Calculated properties

| Formula | Symmetry | Case | Functional | Remark | Result |
|---|---|---|---|---|---|
| Y3As2Se | P-3m1 | - | r²SCAN | metallic, and in good metals electrons carry most of the heat | B/G ratio 1.47; speed of sound (longitudinal) 5.24 km/s; vt 3.13 km/s; average sound velocity 3.46 km/s; Debye temperature 355 K; minimum lattice thermal conductivity 0.76 W m-1 K-1 |
| Ca5Al2Sb6 | Pbam | - | r²SCAN+rVV10 | - | elastic constant C11 84.3 GPa; elastic constant C12 21.0 GPa; elastic constant C13 22.1 GPa; elastic constant C22 77.9 GPa; elastic constant C23 30.3 GPa; elastic constant C33 94.1 GPa |
| CsRhCdH6 | P312 | - | HSE06 | - | calculated Eg^dir 4.13 eV; calculated band gap including spin-orbit coupling 3.34 eV |
| NaCa2Al4(CO3)4(OH)8Cl | P4/nmm | - | r²SCAN+rVV10 | - | dNN(H–O) 0.97 Å; dNN(C–O) 1.27 Å; dNN(Al–O) 1.85 Å; dNN(H–Cl) 2.16 Å; dNN(Ca–O) 2.33 Å; dNN(Na–O) 2.40 Å |
| Sr2Mg3O5 | Immm | - | HISS | - | calculated band gap 4.22 eV |
| Zr2Mn12P7 | P-6 | - | r²SCAN | - | ΔHf -0.74 eV/atom |
| MgCoAs | Pnma | (010) slab, 7.9 Å thick layer | GGA-PBEsol | - | γ_surf 1.24 J/m^2 |
| Li2O2 | Cmce | - | r²SCAN | - | electron effective mass mn* (density of states) 3.3 m_0; conduction-band effective DOS at 300 K 1.5e+20 per cm³; energy of the next conduction band above the lowest one 0.00 eV; hole eff. mass 2.2 m_0; density of states effective mass of holes 2.6 m_0; valence band effective density of states Nv at 300 K 1e+20 per cm³ |